DFT-r2SCAN run on Na2Bi4O7 [C2/c, no. 15] finished: magnetic moment = 0.00 μB per formula unit
HSE06+D3 run on Bi3In5Se12 [Ia-3d, no. 230] finished: magnetic moment = 0.00 μB per formula unit
DFT-r2SCAN run on DyRu2CP [Cmcm, no. 63] (remark: 4f moments left out) finished: magnetic moment = 0.00 μB per formula unit
r2SCAN+rVV10 run on C6H4Cl2N2NiO [P2/c, no. 13] finished: magnetic moment = 0.00 μB per formula unit
DFT-r2SCAN run on As4TeSe5 [P1] finished: magnetic moment = 0.00 μB per formula unit
r2SCAN+U run on MgFeTiO4 [P4122, no. 91] finished: magnetic moment = 0.00 μB per formula unit
DFT-r2SCAN run on PbNb(PO4)2 [C2/m, no. 12] finished: magnetic moment = 0.00 μB per formula unit
DFT-r2SCAN run on Ca5Te4S [Immm, no. 71] finished: magnetic moment = 0.00 μB per formula unit
r2SCAN+D4 run on Pt2Bi3Te [P-3m1, no. 164] finished: magnetic moment = 0.00 μB per formula unit
r2SCAN+U+rVV10 run on Bi2NiHfO6 [Pc] finished: magnetic moment = 0.00 μB per formula unit
r2SCAN+rVV10 run on Cs2NaPtH5 [P4/mmm, no. 123] finished: magnetic moment = 0.00 μB per formula unit
DFT-r2SCAN run on TlAgF6 [P21/c] finished: magnetic moment = 0.00 μB per formula unit
DFT-r2SCAN run on SrCd2Bi2 [P-3m1, no. 164] finished: magnetic moment = 0.00 μB per formula unit
DFT-r2SCAN run on Sc3RhSi3 [Pnma, no. 62] (remark: the magnetic order is undecided) finished: magnetic moment = 0.24 μB per formula unit
r2SCAN+rVV10 run on ZnGa2HfS6 [P-31m, no. 162] finished: magnetic moment = 0.00 μB per formula unit
DFT-HSE06 run on LaTiTaO6 [P312, no. 149] finished: magnetic moment = 0.00 μB per formula unit
DFT-r2SCAN run on Mg5Ag2Sb4 [Cmm2, no. 35] finished: magnetic moment = 0.00 μB per formula unit
DFT-r2SCAN run on spinel ZnFe2O4 finished: magnetic moment = 0.00 μB per formula unit
r2SCAN+U run on MgNiSiO4 [Imma, no. 74] finished: magnetic moment = 0.00 μB per formula unit
DFT-HSE06 run on CaPtO3 [Cmcm] finished: magnetic moment = 0.00 μB per formula unit
r2SCAN+rVV10 run on AcOBr [P4/nmm, no. 129] finished: magnetic moment = 0.00 μB per formula unit
DFT-r2SCAN run on PdHf7Ge16O48 [P2, no. 3] finished: magnetic moment = 0.00 μB per formula unit
r2SCAN+rVV10 run on Rb5Sc3Sb2Se10 [C2/m] finished: magnetic moment = 0.00 μB per formula unit
DFT-r2SCAN run on YbPd2Si2 [I4/mmm, no. 139] finished: magnetic moment = 0.28 μB per formula unit
r2SCAN+U+rVV10 run on BiMnF6 [P-1] (remark: the magnetic order is undecided) finished: magnetic moment = 4.0 μB per formula unit
r2SCAN+rVV10 run on GeCl2F2 [C2/c, no. 15] finished: magnetic moment = 0.00 μB per formula unit
DFT-HSE06 run on rutile CrO2 [P42/mnm, no. 136] (remark: not the ground state) finished: magnetic moment = 0.00 μB per formula unit
DFT-r2SCAN run on LaCrSb3 [Pbcm, no. 57] (remark: other calculations of this phase find no net moment) finished: magnetic moment = 2.73 μB per formula unit
DFT-r2SCAN run on TaRu7 [P-6m2, no. 187] finished: magnetic moment = 0.00 μB per formula unit
DFT-r2SCAN run on Ac3Pt5Si [P-62m, no. 189] finished: magnetic moment = 0.00 μB per formula unit
DFT-r2SCAN run on Ni2Pd3Cu [P4/mmm] (remark: the magnetic order is undecided) finished: magnetic moment = 2.60 μB per formula unit
DFT-r2SCAN run on SrHgS2 [Pnnm, no. 58] finished: magnetic moment = 0.00 μB per formula unit